Within r2SCAN+rVV10, tetragonal Cs2Rb2SeTe (P4mm) is found to have a heat of formation of -1.24 eV atom⁻¹.